Computed values

| compound | symmetry | theory | result |
|---|---|---|---|
| Ca2RhNbO6 | P21/c | r²SCAN | ν of the strongest IR band 553 cm^-1; maximum IR mode intensity 2346 km/mol; infrared intensity sum 14061 km/mol; largest ωLO among the polar modes 742 cm^-1 |
| ScAg2Zn | I-4m2 | r²SCAN | Fermi-level density of states 0.48 per eV per atom |